Substitutional S on the Cl site (S$_{\mathrm{Cl}}$) (site 3 of 3) in a sheet of VNICl$_{3}$ (8.33% S substitution) was studied in LDA (remark: doubtful), where its electron affinity (EA) equals 6.07 eV.
A free-standing 2D crystal of Hf$_{2}$ZrSn$_{2}$S$_{10}$ [Cm] (2L) was studied in r²SCAN+D3(BJ), where its surface electron affinity (EA) equals 5.77 eV.
Within r2SCAN, the (102) face of DyAsTe [Pnma] (outermost layer As, subsurface Te, from the bulk band edges) (remark: 4f levels left out) is found to have a surface electron affinity (EA) of 4.71 eV.
The (10-1) surface of BaSr5Te6 [C2/m] (ending in BaSr5Te6 over BaSr5Te6, from the bulk band edges) was studied in r²SCAN+rVV10, where its surface electron affinity (EA) equals 2.61 eV.
Within r²SCAN+U, the (111) face of Mg$_{5}$NiO$_{6}$ [C2/m] (outermost layer Mg$_{2}$O$_{2}$, subsurface MgNiO$_{2}$, from the bulk band edges) is found to have a surface electron affinity (EA) of 0.87 eV.
Within r²SCAN+rVV10, the (001) surface of C4H4BrCsN2O3 [P21/c] (ending in H over O, from the bulk band edges) is found to have a surface electron affinity (EA) of 2.58 eV.
The (10$\bar{1}$4) face of Ba$_{3}$SrNb$_{2}$O$_{9}$ [P6$_{3}$/m] (outermost layer 2 O, subsurface O, from the bulk band edges) was studied in r2SCAN, where its surface electron affinity (EA) equals 1.48 eV.
The (10$\bar{1}$) face of LaNb$_{3}$O$_{9}$ [P2$_{1}$/m] (outermost layer 2 O, subsurface La and O, from the bulk band edges) was studied in HSE06, where its surface electron affinity (EA) equals 2.70 eV.
The (101) face of ZrSeS$_{2}$ [P2$_{1}$/m] (outermost layer S, subsurface ZrS, Se and S, from the bulk band edges) was studied in r²SCAN+rVV10, where its surface electron affinity (EA) equals 4.45 eV.
The (21$\bar{3}$1) face of Sr$_{6}$Rh$_{5}$O$_{15}$ [R32] (outermost layer Sr, subsurface SrO, a half layer of O, O, Rh, O (out of SrO), O, RhO (out of RhO$_{2}$) and SrO, from the bulk band edges) was studied in r2SCAN, where its surface electron affinity (EA) equals 2.71 eV.
The (010) surface of Rb2TiBr4I2 [C2/m] (11.2 Å film) was studied in HSE06, where its surface electron affinity (EA) equals 4.33 eV.
A free-standing 2D crystal of CaTlSCl (bilayer, parallel stacking, Tl over Ca) was studied in LAK (remark: doubtful), where its electron affinity (EA) equals 6.21 eV.